Simulation summary

Crystal	Symmetry	Theory	Remark	Result
Rb2NiFeS4	Fddd	r2SCAN+rVV10 shifted to the HSE06 gap	-	calculated E_onset − Eg 0.05 eV; lowest photon energy with direct absorption coefficient α_dir ≥ 10 μm⁻¹ 1.34 eV; direct-transition absorption coefficient α(589 nm) 31 per μm; limiting efficiency of a 0.5-micrometre-thick solar cell based on the direct absorption spectrum 31.3 %
monoclinic Na2TbPuTe4	P2/m	r2SCAN+rVV10 shifted to the HSE06 gap	4f levels left out	calculated E_onset − Eg 0.07 eV; lowest photon energy with direct absorption coefficient α_dir ≥ 10 μm⁻¹ 2.55 eV; direct-transition absorption coefficient α(589 nm) 3.4 per μm; limiting efficiency of a 0.5-micrometre-thick solar cell based on the direct absorption spectrum 24.5 %
monoclinic RbAgInBr6	C2	r2SCAN+rVV10 shifted to the HSE06 gap	-	calculated E_onset − Eg 0.08 eV; lowest photon energy with direct absorption coefficient α_dir ≥ 10 μm⁻¹ 1.27 eV; direct-transition absorption coefficient α(589 nm) 23 per μm; limiting efficiency of a 0.5-micrometre-thick solar cell based on the direct absorption spectrum 23.2 %
Tl3CePu2S6	C2/m	r2SCAN+rVV10 shifted to the HSE06 gap	-	calculated E_onset − Eg 0.02 eV; lowest photon energy with direct absorption coefficient α_dir ≥ 10 μm⁻¹ 3.72 eV; direct-transition absorption coefficient α(589 nm) 0.00 per μm; limiting efficiency of a 0.5-micrometre-thick solar cell based on the direct absorption spectrum 11.6 %
monoclinic K2PbVCl8	P2/m	r2SCAN+U+rVV10 shifted to the HSE06 gap	-	calculated E_onset − Eg 0.13 eV; lowest photon energy with direct absorption coefficient α_dir ≥ 10 μm⁻¹ 2.33 eV; direct-transition absorption coefficient α(589 nm) 0.78 per μm; limiting efficiency of a 0.5-micrometre-thick solar cell based on the direct absorption spectrum 24.1 %
monoclinic AgGe2AsSe6	C2/c	r2SCAN+rVV10 shifted to the HSE06 gap	-	calculated E_onset − Eg 0.20 eV; lowest photon energy with direct absorption coefficient α_dir ≥ 10 μm⁻¹ 1.93 eV; direct-transition absorption coefficient α(589 nm) 18 per μm; limiting efficiency of a 0.5-micrometre-thick solar cell based on the direct absorption spectrum 25.2 %
tetragonal CuAlTeO6	P42nm	r2SCAN shifted to the HSE06 gap	-	calculated E_onset − Eg 0.21 eV; lowest photon energy with direct absorption coefficient α_dir ≥ 10 μm⁻¹ 2.69 eV; direct-transition absorption coefficient α(589 nm) 0.00 per μm; limiting efficiency of a 0.5-micrometre-thick solar cell based on the direct absorption spectrum 12.9 %
monoclinic Ba4FeRe2O12	C2/m	r2SCAN+U shifted to the HSE06 gap	-	calculated E_onset − Eg 0.17 eV; lowest photon energy with direct absorption coefficient α_dir ≥ 10 μm⁻¹ 1.47 eV; direct-transition absorption coefficient α(589 nm) 1.5 per μm; limiting efficiency of a 0.5-micrometre-thick solar cell based on the direct absorption spectrum 23.3 %
tetragonal TbPaMoO6	P42nm	r2SCAN shifted to the HSE06 gap	4f levels left out	calculated E_onset − Eg 0.07 eV; lowest photon energy with direct absorption coefficient α_dir ≥ 10 μm⁻¹ 1.96 eV; direct-transition absorption coefficient α(589 nm) 14 per μm; limiting efficiency of a 0.5-micrometre-thick solar cell based on the direct absorption spectrum 18.7 %
monoclinic RhAsP	P21/c	r2SCAN shifted to the HSE06 gap	-	calculated E_onset − Eg 0.13 eV; lowest photon energy with direct absorption coefficient α_dir ≥ 10 μm⁻¹ 1.52 eV; direct-transition absorption coefficient α(589 nm) 30 per μm; limiting efficiency of a 0.5-micrometre-thick solar cell based on the direct absorption spectrum 25.9 %
C2H6Te2	C2/c	r2SCAN+rVV10 shifted to the HSE06 gap	-	calculated E_onset − Eg 0.01 eV; lowest photon energy with direct absorption coefficient α_dir ≥ 10 μm⁻¹ 2.21 eV; direct-transition absorption coefficient α(589 nm) 0.00 per μm; limiting efficiency of a 0.5-micrometre-thick solar cell based on the direct absorption spectrum 20.2 %
tetragonal Rb2TlRuCl6	I4/m	r2SCAN+rVV10 shifted to the HSE06 gap	-	calculated E_onset − Eg 1.07 eV; lowest photon energy with direct absorption coefficient α_dir ≥ 10 μm⁻¹ 3.13 eV; direct-transition absorption coefficient α(589 nm) 0.00 per μm; limiting efficiency of a 0.5-micrometre-thick solar cell based on the direct absorption spectrum 6.6 %
triclinic RbAg2TeBr8	P-1	r2SCAN+rVV10 shifted to the HSE06 gap	-	calculated E_onset − Eg 0.19 eV; lowest photon energy with direct absorption coefficient α_dir ≥ 10 μm⁻¹ 0.55 eV; direct-transition absorption coefficient α(589 nm) 3.1 per μm; limiting efficiency of a 0.5-micrometre-thick solar cell based on the direct absorption spectrum 6.0 %
trigonal Gd2SnI2	P-3m1	r2SCAN+rVV10 shifted to the HSE06 gap	-	calculated E_onset − Eg 0.49 eV; lowest photon energy with direct absorption coefficient α_dir ≥ 10 μm⁻¹ 0.78 eV; direct-transition absorption coefficient α(589 nm) 22 per μm; limiting efficiency of a 0.5-micrometre-thick solar cell based on the direct absorption spectrum 1.7 %
monoclinic Tl3Sc2CrSe6	C2/m	r2SCAN+rVV10 shifted to the HSE06 gap	-	calculated E_onset − Eg 0.66 eV; lowest photon energy with direct absorption coefficient α_dir ≥ 10 μm⁻¹ 2.43 eV; direct-transition absorption coefficient α(589 nm) 6.8 per μm; limiting efficiency of a 0.5-micrometre-thick solar cell based on the direct absorption spectrum 12.0 %
orthorhombic GaRhS3	Pnma	r2SCAN shifted to the HSE06 gap	-	calculated E_onset − Eg 0.17 eV; lowest photon energy with direct absorption coefficient α_dir ≥ 10 μm⁻¹ 3.02 eV; direct-transition absorption coefficient α(589 nm) 0.00 per μm; limiting efficiency of a 0.5-micrometre-thick solar cell based on the direct absorption spectrum 6.3 %
orthorhombic Ba2MnS3F2	Pnma	r2SCAN shifted to the HSE06 gap	-	calculated E_onset − Eg 0.61 eV; lowest photon energy with direct absorption coefficient α_dir ≥ 10 μm⁻¹ 1.55 eV; limiting efficiency of a 0.5-micrometre-thick solar cell based on the direct absorption spectrum 17.9 %
triclinic Cs2PbO2	P-1	r2SCAN+rVV10 shifted to the HSE06 gap	-	calculated E_onset − Eg 0.48 eV; lowest photon energy with direct absorption coefficient α_dir ≥ 10 μm⁻¹ 3.74 eV; direct-transition absorption coefficient α(589 nm) 0.00 per μm; limiting efficiency of a 0.5-micrometre-thick solar cell based on the direct absorption spectrum 3.0 %
triclinic C24H24MnN6O8S2	P-1	r2SCAN+rVV10 shifted to the HSE06 gap	-	calculated E_onset − Eg 0.09 eV; lowest photon energy with direct absorption coefficient α_dir ≥ 10 μm⁻¹ 2.55 eV; direct-transition absorption coefficient α(589 nm) 0.00 per μm; limiting efficiency of a 0.5-micrometre-thick solar cell based on the direct absorption spectrum 10.8 %
orthorhombic Ca2ZnZrS5	Cmc21	r2SCAN shifted to the HSE06 gap	-	calculated E_onset − Eg 0.42 eV; lowest photon energy with direct absorption coefficient α_dir ≥ 10 μm⁻¹ 3.33 eV; direct-transition absorption coefficient α(589 nm) 0.50 per μm; limiting efficiency of a 0.5-micrometre-thick solar cell based on the direct absorption spectrum 15.0 %
tetragonal platinum monosulfide	P42/m	r2SCAN shifted to the HSE06 gap	-	calculated E_onset − Eg 0.36 eV; lowest photon energy with direct absorption coefficient α_dir ≥ 10 μm⁻¹ 2.25 eV; direct-transition absorption coefficient α(589 nm) 9.1 per μm; limiting efficiency of a 0.5-micrometre-thick solar cell based on the direct absorption spectrum 23.3 %
rhombohedral Ac2SiI2	R-3m	r2SCAN+rVV10 shifted to the HSE06 gap	-	calculated E_onset − Eg 0.00 eV; lowest photon energy with direct absorption coefficient α_dir ≥ 10 μm⁻¹ 0.86 eV; direct-transition absorption coefficient α(589 nm) 18 per μm; limiting efficiency of a 0.5-micrometre-thick solar cell based on the direct absorption spectrum 26.5 %
monoclinic Cs2WCl2F4	C2/m	r2SCAN+U+rVV10 shifted to the HSE06 gap	-	calculated E_onset − Eg 1.41 eV; lowest photon energy with direct absorption coefficient α_dir ≥ 10 μm⁻¹ 5.97 eV; direct-transition absorption coefficient α(589 nm) 0.00 per μm; limiting efficiency of a 0.5-micrometre-thick solar cell based on the direct absorption spectrum 0.9 %
trigonal manganese disulfide	P-3m1	r2SCAN+rVV10 shifted to the HSE06 gap	-	calculated E_onset − Eg 0.31 eV; lowest photon energy with direct absorption coefficient α_dir ≥ 10 μm⁻¹ 1.43 eV; direct-transition absorption coefficient α(589 nm) 29 per μm; limiting efficiency of a 0.5-micrometre-thick solar cell based on the direct absorption spectrum 21.1 %